Simulation summary

Q: What does r2SCAN meta-GGA give for ScNbGe (No. 129)?
A: The unit-cell volume (6 atoms) is 114.0 Å³.

Q: What does r²SCAN+rVV10 give for ZrCoIn (No. 51)?
A: The unit-cell volume (18 atoms) is 317.9 Å³.

Task: estimate the DFT (PBEsol) result for HfNbGe4 (No. 22).
Answer: unit-cell volume 396.6 Å³, number of formula units Z 4 and volume per atom 16.53 Å³

Task: estimate the SevenNet-l3i5 (machine-learned potential) result for BiVSe4 (No. 52).
Answer: unit-cell volume (24 atoms) 605.2 Å³

Task: estimate the DFT (PBE) result for PdF2 (Fd-3m).
Answer: unit-cell volume 909.1 Å³ and number of atoms in the cell 48

Task: estimate the r²SCAN+rVV10 result for VMnP8 (C2).
Answer: unit-cell volume (Z = 2) 303.2 Å³

Task: estimate the DFT (PBEsol) result for perovskite LuGaO3.
Answer: unit-cell volume (Z = 4) 212.9 Å³

Q: What does DFT-LDA give for La4AsP3 (Pm-3m)?
A: The unit-cell volume (8 atoms) is 213.0 Å³ and the volume per atom is 26.62 Å³.

Q: What does DFT (PBEsol) give for Fe9PtNi2 (No. 123)?
A: The unit-cell volume (Z = 1) is 138.8 Å³.

Task: estimate the r2SCAN meta-GGA result for GeO2 (I41/amd).
Answer: unit-cell volume (12 atoms) 124.1 Å³

Q: What does r²SCAN+U give for LaFeO4 (No. 36)?
A: The unit-cell volume (24 atoms) is 285.8 Å³.

Q: What does SevenNet-l3i5 (machine-learned potential) give for Sc3BC3 (No. 123)?
A: The unit-cell volume (Z = 1) is 86.91 Å³.

Task: estimate the r2SCAN meta-GGA result for Li2IrTeSe5 (No. 2).
Answer: unit-cell volume (Z = 2) 392.0 Å³

Task: estimate the SOGGA result for TiNb (No. 123).
Answer: unit-cell volume (Z = 1) 33.51 Å³ and volume per atom 16.76 Å³

Task: estimate the r2SCAN meta-GGA result for Sr4InBi (No. 59).
Answer: unit-cell volume (12 atoms) 451.3 Å³ and volume per atom 37.61 Å³

Task: estimate the r²SCAN+U result for Ni7O8 (No. 65).
Answer: unit-cell volume 285.0 Å³ and number of atoms in the cell 30

Q: What does r²SCAN+rVV10 give for Zr3Ti3CoSeS (No. 174)?
A: The unit-cell volume (9 atoms) is 149.3 Å³ and the volume per atom is 16.58 Å³.

Q: What does HSE06+D3 give for ScClI2 (No. 12)?
A: The unit-cell volume is 597.6 Å³, the number of atoms in the cell is 16 and the volume per atom is 37.35 Å³.

Q: What does LAK give for MgScTi (No. 107)?
A: The unit-cell volume (6 atoms) is 130.1 Å³.

Task: estimate the HSE06 hybrid DFT result for KLi2P (No. 59).
Answer: unit-cell volume (Z = 2) 172.9 Å³ and volume per atom 21.61 Å³

Task: estimate the r2SCAN meta-GGA result for Fe4BiAs12 (No. 204).
Answer: unit-cell volume (Z = 2) 594.3 Å³

Task: estimate the r2SCAN meta-GGA result for Ti2TaNb3 (Cmmm).
Answer: unit-cell volume 212.1 Å³ and number of formula units Z 2

Task: estimate the HSE06 hybrid DFT result for CaSrZnBi2 (No. 36).
Answer: unit-cell volume 652.2 Å³, number of formula units Z 4 and volume per atom 32.61 Å³

Q: What does SevenNet-l3i5 (machine-learned potential) give for Nb7CrN8 (No. 164)?
A: The unit-cell volume is 174.1 Å³ and the number of atoms in the cell is 16.